Calculated properties

Task: estimate the r2SCAN+rVV10 result for P-3m1 Ge2As2Te5(0001) on P4/nmm LaOCl(001).
Answer: work of interfacial separation 0.218 J m⁻², d_min (film–substrate) 3.55 Å and interface dipole potential 0.0166 eV

Q: What does r2SCAN+rVV10 give for a Nb21S8 (100)/lanthanum dihydride (111) junction?
A: The work of interfacial separation is 1.92 J m⁻², the d_min (film–substrate) is 1.93 Å and the ΔΦ (Nb21S8 relative to LaH2) is 1.39 eV.

Task: estimate the r2SCAN+rVV10 result for a LuIr2 (110)/gold (110) junction, coincidence cell 3.
Answer: work of interfacial separation 3.49 J m⁻², d_min (film–substrate) 2.60 Å and ΔΦ (LuIr2 relative to Au) -0.135 eV

Q: What does r2SCAN+rVV10 give for a zinc germanium phosphide (110)/copper gallium sulfide (110) junction?
A: The work of separation (WoS) is 1.71 J m⁻², the closest approach of atoms across the junction is 2.22 Å and the interface dipole energy is -0.02 eV.